crystal & symmetry & theory & result \\
\hline
Pb2AuBr6 & P21/c & r²SCAN+rVV10 & field gradient Vzz (Pb) -10.4 ×10²¹ V/m²; field gradient's asymmetry (Pb) 0.25 \\
SiBr2F10 & P21/c & r²SCAN+rVV10 shifted to the HSE06 gap & refractive index at long wavelengths 1.61; electronic permittivity 2.58; refractive index at 589 nm 1.63; birefringence at long wavelengths 0.222; birefringence at 589 nm 0.238; Abbe number 39 \\
CsCaTaS$_4$ & P2$_1$/m & r²SCAN+rVV10 & nearest neighbours (Ta–S) 2.25 Å; nearest neighbours (Ca–S) 2.86 Å; nearest neighbours (Cs–S) 3.40 Å \\
CaYPd & I4mm & r²SCAN & field gradient Vzz (Pd) 0.48 ×10²¹ V/m²; field gradient's asymmetry (Pd) 0.00; quadrupole coupling size (Pd) 7.58 MHz; highest NQR line (Pd) 2.28 MHz \\